{"compound": "Sn2BiNaO6", "space_group": "C2/m", "method": "r2SCAN", "volume [Å³/atom]": 16}